DFT results

When Si$_{3}$CSn$_{2}$(0 1 0) surface in Cm, no. 8 (film thickness 5.8 Å) is calculated with PBEsol, the WF is 4.80 eV. We ran r2SCAN on the (111) surface of Rh2Al9 in P21/c (ending in Al over Al and 2 Al) and found that its WF is 4.22 eV. We ran HSE06 on NiAs-type CoS(10$\bar{1}$0) surface in P6$_{3}$/mmc, no. 194 (film thickness 8.6 Å) and found that its WF is 5.20 eV. As measured, CoS (P63/mmc) has a work function of 4.21 eV (powder, UPS). We ran r2SCAN on the (100) surface of ZrNiP2 in P4/nmm (ending in ZrNiP2 over ZrNiP2) and found that its WF is 4.63 eV. We ran r2SCAN+rVV10 on the (11-2) surface of La6Ge2Te3Se in C2/m (ending in La6Ge2Te3Se over La6Ge2Te3Se) and found that its WF is 3.01 eV. We ran r2SCAN on the (111) surface of GdRu2Al10 in Cmcm (ending in 0.5 Al (out of 2 Al) over 2 Al, Al and Al) and found that its WF is 4.41 eV. When the (100) surface of La3Te4 in I-43d (ending in La over 2 Te) is calculated with r2SCAN+rVV10, the WF is 2.66 eV. We ran r2SCAN on the (101) surface of FeCo2Ge2 in Pmma (ending in Ge over FeCo) and found that its WF is 4.55 eV. When Zr$_{4}$Al$_{2}$S(2 0 $\bar{1}$) surface in C2/m, no. 12 is calculated with r2SCAN, the WF is 4.10 eV. We ran r2SCAN on AlCr$_{2}$Se$_{4}$(1 1 1) surface in Fd$\bar{3}$m, no. 227 (outermost layer a half layer of Cr, subsurface Al) and found that its WF is 4.33 eV. We ran r2SCAN on Mn$_{4}$FeAl$_{5}$(1 1 0) surface in P4/mmm, no. 123 and found that its WF is 4.53 eV. We ran r2SCAN on the (001) surface of Y2Cu3Ga4Al in P-4m2 (ending in Y over Ga) and found that its WF is 2.73 eV. We ran r2SCAN on Hf$_{2}$Ti$_{3}$C$_{4}$(1 0 1) surface in C2/m, no. 12 and found that its WF is 3.79 eV. We ran r2SCAN on PtCuSn$_{2}$(0001) surface in P$\bar{3}$m1, no. 164 (outermost layer a half layer of Cu, subsurface Sn) and found that its WF is 4.36 eV. We ran HSE06 on the (10-10) surface of NbV2 in P63/mmc (8.7 Å film) and found that its WF is 3.88 eV. We ran HSE06 on the (110) surface of Pd2InGa in P4/mmm (6.5 Å film) and found that its WF is 4.61 eV. When the (001) surface of Ir3B2 in Imma (ending in 2 Ir over B) is calculated with r2SCAN, the WF is 5.55 eV. We ran r2SCAN on PdAg$_{4}$Au$_{4}$(3 0 1) surface in I4/mmm, no. 139 and found that its WF is 4.79 eV. When Fe$_{2}$AlSi(1 0 0) surface in Pm$\bar{3}$m, no. 221 (outermost layer Al$_{3}$Si, subsurface 4 Fe) is calculated with r2SCAN, the WF is 3.34 eV. When the (130) surface of Y3CdN in Imma is calculated with r2SCAN, the WF is 2.92 eV. We ran r2SCAN on the (10-12) surface of C14 HfAl2 in P63/mmc and found that its WF is 4.06 eV. When Cu$_{2}$CdSnTeSe$_{3}$(1 1 0) surface in Cm, no. 8 (outermost layer a half layer of Te, subsurface Cu) is calculated with r2SCAN+rVV10, the WF is 5.37 eV. When Ni$_{5}$Pd$_{4}$(4 1 1) surface in I4/mmm, no. 139 is calculated with r2SCAN, the WF is 4.61 eV. We ran r2SCAN+D3(BJ)+SOC on SrCuGe(11$\bar{2}$0) surface in P$\bar{6}$m2, no. 187 (film thickness 10.4 Å) and found that its WF is 3.37 eV. When V$_{3}$PdCu(1 1 0) surface in I4mm, no. 107 (film thickness 8.5 Å) is calculated with HSE06, the WF is 4.58 eV. When HfVGe(1 0 1) surface in I4/mmm, no. 139 (outermost layer Hf, subsurface V) is calculated with r2SCAN, the WF is 3.83 eV. We ran r2SCAN on the (111) surface of Pt5ZnAl2 in Cmmm and found that its WF is 4.89 eV. We ran r2SCAN on NiRh$_{3}$Ga$_{2}$(10$\bar{1}$0) surface in P$\bar{3}$m1, no. 164 (outermost layer a half layer of NiRh, subsurface RhGa) and found that its WF is 4.52 eV. When MnFe$_{5}$(0 0 1) surface in Amm2, no. 38 (outermost layer Mn, subsurface Fe) is calculated with r2SCAN, the WF is 4.03 eV. When a slab model of the (001) surface of Ni$_{4}$S (around 10 Å in thickness) is calculated with r2SCAN, the WF is 4.44 eV. We ran r2SCAN on ordered NiGe$_{0.75}$Si$_{0.25}$(0 0 1) surface in Pm, no. 6 (outermost layer Ge, subsurface Ni, Ni and Ge) and found that its WF is 4.54 eV. When the (110) surface of Co2Pd3Ni4 in C2/m (10.2 Å film) is calculated with LDA, the WF is 4.81 eV.